Simulation summary

formula; functional; remark; n-SBH [eV]; p-SBH [eV]
hexagonal WN (0001)/hexagonal CdSe (10-10) Schottky contact; r2SCAN+rVV10 with HSE06 band edges; this method failed a lab check: a barrier's change between two metals on one substrate; 0.17; 1.29
CoSi2 contact to AlGaSb2 (001); r2SCAN with HSE06 band edges; "this method failed a lab check: a barrier's change between two contacts on one III–V crystal; this method failed a lab check: a barrier's change between two nitrides or other such compounds on Si or Ge"; 0.49; 0.36